formula; space group; functional; result
ZrMg₂O₄; C2/m; r2SCAN; "electron DOS effective mass 1.0 m_0; effective conduction band density of states (300 K) 2.7e+19 cm⁻³; energy separation between the two lowest conduction bands 0.77 eV; effective hole mass 1.3 m_0; hole density-of-states effective mass 1.9 m_0; NV (300 K) 6.6e+19 cm⁻³"
TiMgCu₂Se₄; I4̄2m; r2SCAN; "electron DOS effective mass 1.0 m_0; effective conduction band density of states (300 K) 2.7e+19 cm⁻³; energy separation between the two lowest conduction bands 0.17 eV; effective hole mass 1.9 m_0; hole density-of-states effective mass 3.6 m_0; NV (300 K) 1.7e+20 cm⁻³"
Co₂VScSb₂; Pmn2₁; r2SCAN; "electron DOS effective mass 3.1 m_0; effective conduction band density of states (300 K) 1.4e+20 cm⁻³; energy separation between the two lowest conduction bands 0.00 eV; effective hole mass 1.5 m_0; hole density-of-states effective mass 2.9 m_0; NV (300 K) 1.2e+20 cm⁻³"
ZnTb₂BaO₅; Pnma; r2SCAN; "electron DOS effective mass 0.99 m_0; effective conduction band density of states (300 K) 2.5e+19 cm⁻³; energy separation between the two lowest conduction bands 0.00 eV; effective hole mass 1.0 m_0; hole density-of-states effective mass 1.7 m_0; NV (300 K) 5.7e+19 cm⁻³"
AgCu₄P₃O₁₂; C2/c; r2SCAN; "electron DOS effective mass 9.8 m_0; effective conduction band density of states (300 K) 7.7e+20 cm⁻³; energy separation to the next conduction band of the same spin 0.00 eV; hole density-of-states effective mass 21 m_0; NV (300 K) 2.4e+21 cm⁻³; energy offset ΔE to the next same-spin valence band 0.00 eV"
Cs2KMnF6; I4/mmm; r²SCAN+U; "electron DOS effective mass 6.1 m_0; effective conduction band density of states (300 K) 3.8e+20 cm⁻³; energy separation to the next conduction band of the same spin 3.58 eV; energy distance to the bottom of the conduction band of opposite spin 2.06 eV; effective hole mass 6.6 m_0; hole density-of-states effective mass 11 m_0"
In₄CsBr₅; I4/mmm; r²SCAN+rVV10; "electron DOS effective mass 1.6 m_0; effective conduction band density of states (300 K) 4.9e+19 cm⁻³; energy separation between the two lowest conduction bands 0.00 eV; effective hole mass 0.62 m_0; hole density-of-states effective mass 1.5 m_0; NV (300 K) 4.6e+19 cm⁻³"
ThLiCsTe₃; Cmcm; r²SCAN+rVV10; "electron DOS effective mass 0.97 m_0; effective conduction band density of states (300 K) 2.4e+19 cm⁻³; energy separation between the two lowest conduction bands 0.10 eV; effective hole mass 1.5 m_0; hole density-of-states effective mass 3.2 m_0; NV (300 K) 1.5e+20 cm⁻³"
FrVMo2O8; P-3m1; r²SCAN+U; "electron DOS effective mass 12 m_0; effective conduction band density of states (300 K) 1.1e+21 cm⁻³; energy separation to the next conduction band of the same spin 0.78 eV; effective hole mass 5.7 m_0; hole density-of-states effective mass 9.7 m_0; NV (300 K) 7.6e+20 cm⁻³"
KYZnSe3; Cmcm; r²SCAN+rVV10; "electron DOS effective mass 0.79 m_0; effective conduction band density of states (300 K) 1.8e+19 cm⁻³; energy separation between the two lowest conduction bands 0.23 eV; effective hole mass 0.66 m_0; hole density-of-states effective mass 1.1 m_0; NV (300 K) 3e+19 cm⁻³"
Ti₃Fe₇O₁₅; Cc; r²SCAN+U; "electron DOS effective mass 10 m_0; effective conduction band density of states (300 K) 8.1e+20 cm⁻³; energy separation to the next conduction band of the same spin 0.01 eV; hole density-of-states effective mass 21 m_0; NV (300 K) 2.3e+21 cm⁻³; energy offset ΔE to the next same-spin valence band 0.09 eV"
CaK₂H₄; I4/mmm; r2SCAN; "electron DOS effective mass 2.6 m_0; effective conduction band density of states (300 K) 1e+20 cm⁻³; energy separation between the two lowest conduction bands 0.76 eV; effective hole mass 3.7 m_0; hole density-of-states effective mass 13 m_0; NV (300 K) 1.1e+21 cm⁻³"
BiKP₂S₇; P2₁/c; r²SCAN+rVV10; "electron DOS effective mass 2.8 m_0; effective conduction band density of states (300 K) 1.2e+20 cm⁻³; energy separation between the two lowest conduction bands 0.00 eV; effective hole mass 4.3 m_0; hole density-of-states effective mass 7.1 m_0; NV (300 K) 4.8e+20 cm⁻³"
Nb₄SrBaO₁₂; P4/mmm; r2SCAN; "electron DOS effective mass 1.7 m_0; effective conduction band density of states (300 K) 5.7e+19 cm⁻³; energy separation between the two lowest conduction bands 0.00 eV; effective hole mass 2.2 m_0; hole density-of-states effective mass 8.6 m_0; NV (300 K) 6.3e+20 cm⁻³"
Ba2AgAlS4; P21/c; r²SCAN+rVV10; "electron DOS effective mass 0.55 m_0; effective conduction band density of states (300 K) 1e+19 cm⁻³; energy separation between the two lowest conduction bands 0.41 eV; effective hole mass 1.2 m_0; hole density-of-states effective mass 2.0 m_0; NV (300 K) 6.9e+19 cm⁻³"
LiP₄N₇; Pmn2₁; r2SCAN; "electron DOS effective mass 5.9 m_0; effective conduction band density of states (300 K) 3.6e+20 cm⁻³; energy separation between the two lowest conduction bands 0.00 eV; effective hole mass 3.7 m_0; hole density-of-states effective mass 7.2 m_0; NV (300 K) 4.8e+20 cm⁻³"
PdCoTeO₆; P3̄1c; r²SCAN+U; "electron DOS effective mass 7.9 m_0; effective conduction band density of states (300 K) 5.5e+20 cm⁻³; energy separation to the next conduction band of the same spin 0.06 eV; effective hole mass 3.2 m_0; hole density-of-states effective mass 7.9 m_0; NV (300 K) 5.6e+20 cm⁻³"
MoCeLi₂O₄; I4̄m2; r²SCAN+U; "electron DOS effective mass 2.4 m_0; effective conduction band density of states (300 K) 9.4e+19 cm⁻³; energy separation to the next conduction band of the same spin 0.26 eV; hole density-of-states effective mass 34 m_0; NV (300 K) 5e+21 cm⁻³; energy offset ΔE to the next same-spin valence band 2.24 eV"
TaGd₂CeO₇; Cmcm; r²SCAN+U; "electron DOS effective mass 4.6 m_0; effective conduction band density of states (300 K) 2.5e+20 cm⁻³; energy separation to the next conduction band of the same spin 0.00 eV; effective hole mass 46 m_0; hole density-of-states effective mass 22 m_0; NV (300 K) 2.5e+21 cm⁻³"
SrGeS2; Pmc21; r2SCAN; "electron DOS effective mass 0.47 m_0; effective conduction band density of states (300 K) 8e+18 cm⁻³; energy separation between the two lowest conduction bands 0.43 eV; effective hole mass 0.66 m_0; hole density-of-states effective mass 1.1 m_0; NV (300 K) 3e+19 cm⁻³"
C12H11IO; P-1; r²SCAN+rVV10; "electron DOS effective mass 2.3 m_0; effective conduction band density of states (300 K) 8.6e+19 cm⁻³; energy separation between the two lowest conduction bands 0.29 eV; effective hole mass 7.9 m_0; hole density-of-states effective mass 11 m_0; NV (300 K) 8.6e+20 cm⁻³"
LiGaOS; Pmc21; r2SCAN; "electron DOS effective mass 0.34 m_0; effective conduction band density of states (300 K) 4.9e+18 cm⁻³; energy separation between the two lowest conduction bands 1.57 eV; effective hole mass 1.3 m_0; hole density-of-states effective mass 2.2 m_0; NV (300 K) 8e+19 cm⁻³"
TcSc₆O₁₂; R3̄; r2SCAN; "electron DOS effective mass 13 m_0; effective conduction band density of states (300 K) 1.1e+21 cm⁻³; energy separation to the next conduction band of the same spin 0.00 eV; effective hole mass 34 m_0; hole density-of-states effective mass 21 m_0; NV (300 K) 2.5e+21 cm⁻³"
CoCdNa₂O₄; I4̄; r²SCAN+U; "electron DOS effective mass 11 m_0; effective conduction band density of states (300 K) 9.2e+20 cm⁻³; energy separation to the next conduction band of the same spin 0.00 eV; effective hole mass 18 m_0; hole density-of-states effective mass 15 m_0; NV (300 K) 1.5e+21 cm⁻³"
BaSrMgAsP; Cmc21; r²SCAN+rVV10; "electron DOS effective mass 0.62 m_0; effective conduction band density of states (300 K) 1.2e+19 cm⁻³; energy separation between the two lowest conduction bands 0.55 eV; effective hole mass 0.72 m_0; hole density-of-states effective mass 0.93 m_0; NV (300 K) 2.2e+19 cm⁻³"
UCdNa₂S₄; P2/m; r2SCAN; "electron DOS effective mass 4.1 m_0; effective conduction band density of states (300 K) 2e+20 cm⁻³; energy separation to the next conduction band of the same spin 0.12 eV; energy distance to the bottom of the conduction band of opposite spin 0.81 eV; effective hole mass 2.4 m_0; hole density-of-states effective mass 5.1 m_0"
Pt₂FrS₃; R3̄m; r²SCAN+rVV10; "electron DOS effective mass 1.4 m_0; effective conduction band density of states (300 K) 4.2e+19 cm⁻³; energy separation between the two lowest conduction bands 0.62 eV; effective hole mass 2.0 m_0; hole density-of-states effective mass 7.4 m_0; NV (300 K) 5.1e+20 cm⁻³"
C₁₀H₁₀N₅O₆V; P1̄; r²SCAN+rVV10; "electron DOS effective mass 6.9 m_0; effective conduction band density of states (300 K) 4.5e+20 cm⁻³; energy separation between the two lowest conduction bands 0.01 eV; effective hole mass 6.0 m_0; hole density-of-states effective mass 6.1 m_0; NV (300 K) 3.8e+20 cm⁻³"
RbSbSeS; P-1; r²SCAN+rVV10; "electron DOS effective mass 1.4 m_0; effective conduction band density of states (300 K) 4.1e+19 cm⁻³; energy separation between the two lowest conduction bands 0.14 eV; effective hole mass 2.8 m_0; hole density-of-states effective mass 2.9 m_0; NV (300 K) 1.3e+20 cm⁻³"
SnMn₂BiO₆; P1; r²SCAN+U; "electron DOS effective mass 6.5 m_0; effective conduction band density of states (300 K) 4.2e+20 cm⁻³; energy separation to the next conduction band of the same spin 1.27 eV; effective hole mass 7.9 m_0; hole density-of-states effective mass 12 m_0; NV (300 K) 9.8e+20 cm⁻³"
K4CeDy3S8; R-3m; r²SCAN+rVV10; "electron DOS effective mass 0.83 m_0; effective conduction band density of states (300 K) 1.9e+19 cm⁻³; energy separation to the next conduction band of the same spin 0.00 eV; energy distance to the bottom of the conduction band of opposite spin 0.04 eV; hole density-of-states effective mass 17 m_0; NV (300 K) 1.7e+21 cm⁻³"
Sr₃C₃Te; P6̄m2; r2SCAN; "electron DOS effective mass 2.6 m_0; effective conduction band density of states (300 K) 1.1e+20 cm⁻³; energy separation between the two lowest conduction bands 0.92 eV; effective hole mass 0.72 m_0; hole density-of-states effective mass 1.1 m_0; NV (300 K) 2.8e+19 cm⁻³"